r2SCAN meta-GGA predicts that manganese(II) oxide (No. 119) has a unit cell volume of 51.00 Å³, a number of formula units Z of 2 and a volume per atom of 12.75 Å³.

PBE+D3(BJ) gives Cl2F2K3Rb (No. 6) a cell volume of 224.8 Å³ and a number of formula units Z of 1.

PET-OMat-S (machine-learned potential) predicts that WNb (Cmmm) has a cell volume V (Z = 2) of 68.34 Å³.

SevenNet-l3i5 (machine-learned potential) gives CoIrRu2 (No. 139) a unit cell volume of 107.6 Å³ and a number of formula units Z of 2.

r2SCAN meta-GGA predicts that AuGeLa (No. 186) has a cell volume V (6 atoms) of 143.5 Å³ and a volume per atom of 23.91 Å³.

PET-OMat-S (machine-learned potential) predicts that AcRuCoO6 (P-31c) has a unit cell volume of 240.9 Å³ and a number of atoms in the cell of 18.

DFT (PBE) gives B4C2La3Ni8 (No. 69) a conventional cell volume of 823.5 Å³, a number of formula units Z of 4 and a volume per atom of 12.11 Å³.

MACE-MPA-0 (machine-learned potential) gives Bi2O6PbSn (No. 155) a unit cell volume (hexagonal axes, 30 atoms) of 526.3 Å³.

MACE-MPA-0 (machine-learned potential) gives PbSe2Sn (No. 12) a conventional cell volume of 693.1 Å³ and a number of atoms in the cell of 24.

r2SCAN meta-GGA gives HfMo7 (No. 12) a unit cell volume (16 atoms) of 258.4 Å³ and a volume per atom of 16.15 Å³.

r2SCAN+rVV10 gives BaSc2Sb2O (P4/mmm) a cell volume of 148.7 Å³ and a number of atoms in the cell of 6.

r2SCAN meta-GGA predicts that N3Ta2 (No. 63) has a volume of the conventional unit cell (20 atoms) of 209.2 Å³ and a volume per atom of 10.46 Å³.

DFT (PBEsol) predicts that GeHf2O8Ti (No. 21) has a unit-cell volume (24 atoms) of 298.7 Å³.

PBE+U predicts that Ag2FeNaO3 (No. 136) has a cell volume (28 atoms) of 406.8 Å³.

CHGNet 0.3.0 (machine-learned potential) predicts that CsCl-type lithium auride (No. 221) has a volume of the unit cell (2 atoms) of 30.79 Å³.

r2SCAN meta-GGA gives Ni2PtW (No. 62) a volume of the conventional unit cell (16 atoms) of 205.6 Å³.